Simulation summary

Calculations on C₁₁H₈Br₂N₄ [Cc] with r2SCAN+rVV10 shifted to the HSE06 gap yield a computed onset–gap separation (E_onset − E_gap) of 0.00 eV, a direct absorption onset at α = 10 μm⁻¹ of 2.74 eV, a direct absorption coefficient at 589 nm of 0.00 per μm and a η_max of an ideal 0.5 μm thick solar cell (direct transitions only) of 8.5 %.
With HSE06, we obtain for HgTaO3 [I4122] a computed smallest direct band-gap energy Eg,dir of 4.39 eV.
With PBEsol, we obtain for V₄C₃ [Cmmm] a Debye temperature derived from elastic moduli of 841.3 K.
Calculations on InAuZn₂Te₄ [I4̄] (temperature: 600, bands: hse06, carriers: holes, doping: 19) with r2SCAN's bands fitted to HSE06's (with spin-orbit coupling) yield a HSE06+SOC band gap of the bands used of 0.77 eV.
Calculations on BaBO₃H [P2₁/c] with r2SCAN yield a valence-band separation Ev1 − Ev2 of 0.00 eV.
Calculations on the Vac_Ge defect in In₇GeIrO₈ [F4̄3m] (in the growth regime where the defect forms most readily) with r2SCAN with HSE06 band edges yield an E_f(q = -2, EF = E_VBM) of 6.31 eV and an E_f(q = -4, EF = E_VBM) of 10.02 eV.
Calculations on InScMnF₆ [P312] with r2SCAN + spin-orbit coupling yield a spin contribution to the magnetization of 0.37 T.
With r2SCAN, we obtain for Ni2ZnSn [Fm-3m] a nickel 3d density of states at the Fermi energy per eV per nickel atom of 0.50, a zinc 3d density of states at the Fermi energy per eV per zinc atom of 0.010, a tin 5s density of states at the Fermi energy per eV per tin atom of 0.050 and a tin 5p density of states at the Fermi energy per eV per tin atom of 0.36.